DFT results

Calculations on SrGeTeO6 in P312 with r2SCAN yield a net spin moment of 0.00 Bohr magnetons per atom.
With PBE, we obtain for Nb3Mo2N6 in P-6m2 a net spin moment of 0.00 Bohr magnetons per atom.